Calculated properties

r2SCAN meta-GGA run on Sr2CeNpN4 (P2/m, no. 10) finished: magnetic moment per formula unit = 3.00 μB